Q: What does r2SCAN meta-GGA give for ordered Ba0.5Ca0.5Zn2 (Immm, #71)?
A: The main component Vzz of the EFG tensor at Ba is -6.81 ×10²¹ V/m², the Ba quadrupolar asymmetry parameter ηQ is 0.14, the magnitude of CQ(Ba) is 38.9 MHz, the highest Ba NQR frequency is 19.5 MHz, the main component Vzz of the EFG tensor at Ca is 0.82 ×10²¹ V/m² and the Ca quadrupolar asymmetry parameter ηQ is 0.97.

Task: estimate the r2SCAN meta-GGA result for Ni3Rh3Cu (P63/m, #176).
Answer: main component Vzz of the EFG tensor at Ni -1.85 ×10²¹ V/m², Ni quadrupolar asymmetry parameter ηQ 0.29, magnitude of CQ(Ni) 7.25 MHz, highest Ni NQR frequency 3.68 MHz, main component Vzz of the EFG tensor at Rh 1.48 ×10²¹ V/m² and Rh quadrupolar asymmetry parameter ηQ 0.89